PBEsol with the coupling to phonons gives BiSc2O2 (space group #139) a Sommerfeld coefficient γ of 2.05 mJ/(mol K²).
PBEsol with the coupling to phonons gives AsTe2Se6 (space group #12) a Sommerfeld coefficient γ of 15.74 mJ/(mol K²).